Simulation summary

DFT (PBE) gives Ruddlesden-Popper Ba2ZrO4 in I4/mmm a unit cell volume of 243.6 Å³ and a number of atoms in the cell of 14. SCAN predicts that tetragonal CaGeN in P4/nmm, No. 129 has a unit cell volume (Z = 2) of 95.27 Å³. DFT (PBEsol) gives ScInTe2 in P63/mmc a unit cell volume of 232.0 Å³, a number of formula units Z of 2 and a volume per atom of 29.00 Å³. DFT (PBE) gives tetragonal CrCo3Er2Ge4 in P-4m2, No. 115 a unit cell volume of 160.9 Å³ and a number of formula units Z of 1. r²SCAN+rVV10 gives trigonal PdNa2C2 in P-3m1, No. 164 a unit cell volume of 88.00 Å³ and a number of formula units Z of 1. BEEF-vdW predicts that trigonal Hf2C in P-3m1, No. 164 has a unit cell volume of 49.49 Å³ and a number of formula units Z of 1. DFT (PBE) gives Eu2Ir3PtSi4 in P-4m2 a unit cell volume of 173.3 Å³ and a number of formula units Z of 1. GFN1-xTB (tight binding) predicts that orthorhombic Al5GaP6 in Pmm2, No. 25 has a unit cell volume of 259.3 Å³ and a number of formula units Z of 1. r2SCAN meta-GGA predicts that rhombohedral NbTi3C2N2 in R-3m, No. 166 has a unit cell volume (hexagonal axes, Z = 3) of 243.3 Å³. MS2 gives Cs3As in P63cm a unit cell volume (Z = 6) of 1135 Å³ and a volume per atom of 47.29 Å³. r²SCAN+rVV10 predicts that orthorhombic CuIrC4 in Cmmm, No. 65 has a unit cell volume (Z = 2) of 129.1 Å³. AM05 gives tetragonal GaAgGeS4 in I-4, No. 82 a unit cell volume (Z = 2) of 313.0 Å³. HSE06 hybrid DFT predicts that MnFe2Pd3Ni3 in R32 has a unit cell volume (hexagonal axes) of 368.3 Å³ and a number of atoms in the cell of 27. PET-OMat-S (machine-learned potential) gives tetragonal ZnPt3Mg4 in P4/mmm, No. 123 a unit cell volume of 130.0 Å³ and a number of atoms in the cell of 8. r2SCAN meta-GGA gives monoclinic YSr2O3 in C2/m, No. 12 a unit cell volume of 189.2 Å³ and a number of formula units Z of 2. r2SCAN meta-GGA predicts that monoclinic ZnPdSr7 in C2/m, No. 12 has a unit cell volume (Z = 4) of 1597 Å³. HSE06 hybrid DFT gives hexagonal Al3As2Sb in P63mc, No. 186 a unit cell volume of 299.8 Å³ and a number of atoms in the cell of 12. PBE+D3(BJ) gives trigonal ordered W0.5Mo0.5SSe in P3m1, No. 156 a unit cell volume (6 atoms) of 110.8 Å³. r2SCAN meta-GGA predicts that orthorhombic IrInS in Pmn21, No. 31 has a unit cell volume (Z = 2) of 110.3 Å³. DFT (PBEsol) predicts that Ti4Ta4W3 in C2/m has a unit cell volume of 364.3 Å³, a number of atoms in the cell of 22 and a volume per atom of 16.56 Å³. r2SCAN meta-GGA gives trigonal ScLuLa2O6 in P3m1, No. 156 a unit cell volume (Z = 1) of 142.3 Å³. PET-OMAD-S (machine-learned potential) predicts that ZnGeAs2 in Aem2 has a unit cell volume of 720.3 Å³ and a number of formula units Z of 8. r2SCAN meta-GGA predicts that tetragonal Al5Ni2Pt2Rh in P4/mmm, No. 123 has a unit cell volume (10 atoms) of 131.2 Å³ and a volume per atom of 13.12 Å³. DFT (PBE) gives tetragonal Pd2CaAs2 in I4/mmm, No. 139 a unit cell volume (Z = 2) of 194.6 Å³ and a volume per atom of 19.46 Å³.